DFT results

## Hf3GeO8 [Immm]
PBEsol results
average distance between Hf and its 6 nearest neighbours: 2.070 angstrom